First-principles data

* tetragonal B$_2$Co$_5$CuSc$_2$ (space group P4/mbm, #127): r²SCAN Sc-site V$_{zz}$ 3.07 ×10²¹ V/m², asymmetry parameter of the electric field gradient at Sc 0.97, Sc quadrupolar coupling constant C$_Q$ (absolute value) 16.3 MHz, highest zero-field quadrupole resonance frequency of the Sc nuclei 3.15 MHz, Cu-site V$_{zz}$ 0.09 ×10²¹ V/m², asymmetry parameter of the electric field gradient at Cu 0.00
* trigonal In$_2$LiMgPd$_2$ (space group P$\bar{3}$m1, #164): r²SCAN asymmetry parameter of the electric field gradient at In 0.00, In quadrupolar coupling constant C$_Q$ (absolute value) 67.3 MHz, highest zero-field quadrupole resonance frequency of the In nuclei 11.2 MHz
* RbTlS3 (space group P21): r²SCAN+rVV10 electron effective mass m$_e$* along the b direction 0.66 m_e, effective electron mass at 5° to the ab-plane normal 0.74 m_e, electron effective mass at 5° from the a axis 3.5 m_e
* CoPt2 (space group Cmcm): r²SCAN B$_0$ 230 GPa
* monoclinic AsCeO$_3$ (space group P2$_1$/m, #11): r²SCAN+U electron band mass 7.00 m_e
* monoclinic Cl$_6$CrIn (space group C2, #5): r²SCAN+U+rVV10 calculated E$_{gap}$ 3.01 eV
* orthorhombic ordered Mg$_{0.5}$Zn$_{0.5}$S (space group Pmc2$_1$, #26), conduction electrons: r²SCAN + SOC 600 K Seebeck coefficient when doped to 1e+18 carriers per cubic centimeter -405 uV/K, 600 K Seebeck coefficient when doped to 1e+19 carriers per cubic centimeter -214 uV/K, 600 K Seebeck coefficient when doped to 1e+20 carriers per cubic centimeter -72 uV/K
* triclinic H$_7$K$_2$O$_9$P$_3$ (space group P$\bar{1}$, #2), conduction electrons: HSE06 + SOC maximum PF/τ at 300 K 8.1 ×10¹⁰ W/(m K² s), maximum PF/τ at 600 K 8.8 ×10¹⁰ W/(m K² s), maximum PF/τ at 900 K 9.0 ×10¹⁰ W/(m K² s)